First-principles data

1. SrHfF6 [P-31c]: DFT-HSE06 energy of formation -4.03 eV/atom
2. Tl2Bi2Te3Se [Cm]: DFT-PBEsol energy of formation -0.31 eV/atom
3. CuAl2 [Pnma]: DFT (LDA) energy of formation -0.13 eV/atom; vs measured: CuAl2 (θ, I4/mcm): formation enthalpy = -40.2 kJ/mol
4. CsLa(SeO4)2 [P21/c]: DFT-r2SCAN energy of formation -1.73 eV/atom
5. K2Zr2CBi2 [I4/mmm]: DFT-r2SCAN energy of formation -0.53 eV/atom
6. RbMnCl4 [Pm]: DFT-PBE energy of formation -1.36 eV/atom
7. geikielite (MgTiO3): DFT-PBE energy of formation -2.96 eV/atom; vs measured: formation enthalpy = -1572.6 kJ/mol, or -3.2598 eV/atom (geikielite, 298.15 K)
8. YScInN3 [P3m1]: DFT (LDA) (remark: doubtful: it includes the strain energy of another functional's geometry) energy of formation -1.49 eV/atom
9. HgZnSSe [R3m]: DFT-PBEsol energy of formation -0.43 eV/atom
10. SrBe2P2 [I4/mmm]: r2SCAN+rVV10 energy of formation -0.85 eV/atom
11. Mg3V2O8 [Cmce]: DFT-r2SCAN energy of formation -2.84 eV/atom
12. TiMoZrC [P63mc]: DFT-PBEsol energy of formation -0.30 eV/atom
13. antifluorite Mg2Sn: PET-MAD-S 1.6 (machine-learned potential) energy of formation -0.27 eV/atom; vs measured: formation enthalpy = -18.3 kcal/mol (298 K)
14. ordered K1.25Na0.75O [P-42m]: DFT-HSE06 energy of formation -1.00 eV/atom
15. RbTlI2 [P4/mmm]: r2SCAN+rVV10 energy of formation -1.21 eV/atom
16. SrO [P63/mmc]: optB86b-vdW energy of formation -2.88 eV/atom; vs measured: SrO (Fm-3m): formation enthalpy = -590.4 kJ/mol (298 K)